Task: estimate the optB88-vdW result for Rb4TeSeS4 (space group Cm).
Answer: formation energy -1.01 eV per atom

Q: What does r²SCAN give for tetragonal CuNa2AsSe4 (space group I-42m)?
A: The volume is 26.5 Å³ per atom.

Task: estimate the r2SCAN+rVV10 result for triclinic C15H14N2OSe (space group P-1).
Answer: electrons per atom (filled shells, N 2p) 2.8, band centre from the valence band top (filled shells, N 2p) -6.96 eV, electrons per atom (filled shells, Se 4p) 4.4 and band centre from the valence band top (filled shells, Se 4p) -1.61 eV

Q: What does r²SCAN give for monoclinic Nb12N13 (niobium nitride) (space group C2/m)?
A: The shear modulus is 202 GPa and the Young's modulus is 499 GPa.